DFT results

compound & space group & theory & result \\
\hline
NiMnO$_3$H & Cmc2$_1$ & r2SCAN & min ω$_{opt}$(Γ) 107 cm^-1 \\
Mn6Ti5Ge7O30 & P-1 & r2SCAN+U & min ω$_{opt}$(Γ) 87 cm^-1 \\
TaZn$_2$N$_3$ & Cmc2$_1$ & r2SCAN+rVV10 & min ω$_{opt}$(Γ) 95 cm^-1; wavenumber of the highest vibrational mode at the Brillouin zone center with TO–LO splitting 850 cm^-1; Pekar factor 1/ε$_∞$ − 1/ε_0 0.0732 \\